First-principles data

[r2SCAN] Sc6Te2Se [C2/m, monoclinic], neutral Se self-interstitial (Se_i), 27-atom cell: mean density of states in a window of roughly ±0.4 eV centred on EF = 0.721 states/eV per atom
[r2SCAN] Ti2TaCo3 [P4/mmm, tetragonal]: N(EF) with SOC = 0.60 per eV per atom, cohesive energy Ec including the spin-orbit interaction = 5.45 eV per atom
[r2SCAN] Y4ScAg5 [P4/mmm, tetragonal]: stiffness coefficient c11 = 107 GPa, stiffness coefficient c12 = 58.9 GPa, stiffness coefficient c13 = 58.1 GPa, stiffness coefficient c33 = 111 GPa, stiffness coefficient c44 = 34.8 GPa, stiffness coefficient c66 = 36.8 GPa
[r2SCAN+rVV10] hexagonal TaSi2(10-10) on a cubic CdF2(110) substrate (remark: this method failed a lab check: work of separation): ideal work of separation = 2.10 J m⁻²
[r2SCAN+U] InTi2F8 [Immm, orthorhombic]: calculated Eg (insulating spin channel) = 3.13 eV
[r2SCAN with HSE06 band edges] alumotantite (aluminium tantalate), vacancy on the Al sublattice (V_Al), in the growth that favours it most: formation energy in the +3 charge state with the Fermi level at the valence band maximum = 3.11 eV, formation energy in the +2 charge state with the Fermi level at the valence band maximum = 4.31 eV, formation energy in the +1 charge state with the Fermi level at the valence band maximum = 4.90 eV, formation energy in the 0 charge state with the Fermi level at the valence band maximum = 5.68 eV, formation energy in the -3 charge state with the Fermi level at the valence band maximum = 9.10 eV
[r2SCAN] Sc2Pt4AlSi [Amm2, orthorhombic]: calculated band gap including spin-orbit coupling = 0.00 eV
[r2SCAN+rVV10 shifted to the HSE06 gap] Cs2HgS2 [Pbam, orthorhombic]: long-wavelength refractive index = 2.00, high-frequency relative permittivity = 4.00, RI at 589 nm = 2.09, optical anisotropy Δn in the long-wavelength limit = 0.375, birefringence (λ = 589 nm) = 0.455, Abbe no. = 15
[r2SCAN] KBaPdF6 [Cm]: E_hull = 10 meV/atom, atomization energy per atom = 4.16 eV per atom, density ρ = 4.96 g/cc
[Eliashberg theory (on r2SCAN's linear response, with PBEsol's spin-orbit correction)] SrZnIn2Sn [I4mm, tetragonal]: Sommerfeld coefficient γ (r2SCAN, SOC-corrected where applicable) = 3.82 mJ/(mol K²), anisotropic Eliashberg Tc with the r2SCAN functional (incl. SOC correction, if any) = 0.2 K, EPC constant λ (r2SCAN, SOC-corrected where applicable) = 0.40, r2SCAN superconducting transition temperature from isotropic Eliashberg theory including any spin-orbit correction = 0.1 K, clean-limit λL (r2SCAN, SOC-corrected where applicable) = 63 nm, clean-limit coherence length (r2SCAN, with any SOC correction) = 5651 nm
[rev-vdW-DF2] ZrAgIn2 [P4/mmm, tetragonal]: formation enthalpy = -0.3 eV per atom
[HSE06] 4H-SiC [P63mc], Al on Si's site next to Mg on Si's site: μ_spin(q = -2) = 1 μ_B, μ_spin(q = -3) = 0 μ_B
[r2SCAN with HSE06 band edges] AlSiP3 [Pnma], N on P's site, site 4c at 0.11 0.25 0.09, in the growth that favours it most: defect formation energy at mid-gap = 1.86 eV
[r2SCAN+U] MnGeF6 [Fm-3m, cubic]: average net Bader charge per Mn atom = 1.73 e, average net Bader charge per Ge atom = 2.84 e, average net Bader charge per F atom = -0.76 e
[r2SCAN+rVV10] Fr3Rb(TeO3)2 [P-3m1, trigonal]: principal EFG component Vzz at the Rb site = -2.36 ×10²¹ V/m², EFG asymmetry parameter η at the Rb site = 0.00, Rb quadrupolar coupling constant CQ (absolute value) = 7.61 MHz, position of the highest-frequency peak in the rubidium NQR spectrum = 3.80 MHz, principal EFG component Vzz at the Te site = -36.9 ×10²¹ V/m², EFG asymmetry parameter η at the Te site = 0.00
[r2SCAN+U] Fe2(CO3)3 [R3]: Fe 3d PDOS per atom integrated over occupied states = 5.7, occupied Fe 3d band centre relative to the VBM = -5.88 eV, C 2p PDOS per atom integrated over occupied states = 1.4, occupied C 2p band centre relative to the VBM = -6.07 eV, O 2p PDOS per atom integrated over occupied states = 4.8, occupied O 2p band centre relative to the VBM = -3.40 eV